## (10-10) La$_3$NiPd$_2$Sn$_3$ surface (P-62m), 6.6 Å thick film
DFT (r2SCAN) results
vacuum work function: 2.6 eV

## (110) RuTa$_8$ surface (I4/mmm), 20.7 Å thick film
hybrid DFT (HSE06) results
vacuum work function: 5.0 eV

## (0001) Ga$_3$Ti$_2$Zr$_3$ surface (P6$_3$/mcm), outermost layer 2 Ti, subsurface Zr$_3$Ga$_3$
DFT (r2SCAN) results
vacuum work function: 3.3 eV

## (10-11) Co$_6$Ge$_6$Sc surface (P-62m), outermost layer Ge, subsurface Co
DFT (r2SCAN) results
vacuum work function: 4.8 eV

## Ba3Pt2O7 (Cc), (110) surface, ending in 3 O (out of 4 O) over Pt
DFT (r2SCAN) results
vacuum work function: 4.2 eV

## AuY, (100)-oriented film, around 11 angstroms thick, outermost gold swapped out for cobalt
DFT (r2SCAN) results
remark: doubtful
vacuum work function: 3.1 eV

## (001) La$_3$Mg$_4$Zn$_4$ surface (Immm), outermost layer a half layer of La, subsurface 2 Mg
DFT (r2SCAN) results
vacuum work function: 3.0 eV

## (110) C15 Al$_2$Eu surface, outermost layer Al, subsurface EuAl
DFT (r2SCAN) results
vacuum work function: 4.2 eV

## (10-10) La$_3$MgZn$_4$ surface (R-3m), 5.8 Å thick film
DFT (r2SCAN) results
vacuum work function: 3.1 eV

## (001) Magnéli phase O$_9$V$_5$ surface (P-1), outermost layer O, subsurface V$_2$O
DFT (r2SCAN) results
vacuum work function: 4.4 eV

## C15 MgZn2 (Fd-3m), (100) surface
DFT (r2SCAN) results
vacuum work function: 4.0 eV

## Nb2Al (P42/mnm), (110) surface, ending in Nb6Al2 over 2 Al
DFT (r2SCAN) results
vacuum work function: 4.1 eV